| compound | method | result |
|---|---|---|
| 0.7 µm, 1×10¹⁵ cm⁻³ doped GaAs layer | VASP (mBJ) | breakdown voltage 24.4 V; electrons' ionisation threshold 2.98 eV; electrons' drift velocity at breakdown 0.498 10⁷ cm/s; field at which holes ionise 10⁴ times per cm 0.341 MV/cm |
| 10 µm, 3×10¹⁵ cm⁻³ doped 2H-SiC drift layer | Quantum ESPRESSO (PBE) | breakdown voltage 1230 V; holes' ionisation threshold 3.59 eV |
| 1.5 µm, 5×10¹⁵ cm⁻³ doped GaP layer | VASP (PBE) | breakdown voltage 58.2 V; electrons' ionisation threshold 2.74 eV; electrons' drift velocity at breakdown 0.729 10⁷ cm/s |
| 10-micron layer of the 4H polytype of carbon with 2 × 10¹⁵ dopant atoms per cm³ | PBE bands corrected to HSE06 with PBE electron-phonon scattering, in energy-diffusion and device equations | breakdown voltage 2650 V |